First-principles data

BaGe₂ (space group P4₃32, #212) by HSE06 -> cell volume V 333.8 Å³, number of formula units Z 4
Mn3CrO6 (space group P1) by r2SCAN+U -> cell volume V (Z = 1) 102.4 Å³
La₅Th₈PuAm (space group P3m1, #156) by r2SCAN -> cell volume V (Z = 1) 501.0 Å³, volume per atom 33.40 Å³
TaVSe₅ (space group P2/m, #10) by AM05 -> cell volume V (14 atoms) 381.8 Å³
KRbCdCl₂Br₂ (space group Cmcm, #63) by MS1 -> cell volume V (Z = 4) 943.6 Å³
cubic EuF₂ by r2SCAN+rVV10 -> cell volume V 192.6 Å³, number of formula units Z 4
CaTi2O5 (space group C2) by r2SCAN -> cell volume V 568.9 Å³, number of formula units Z 6
Cs₂TlAlCl₆ (space group Fm3̄m, #225) by PET-OMat-S+D3(BJ) (machine-learned potential) -> cell volume V 1243 Å³, number of formula units Z 4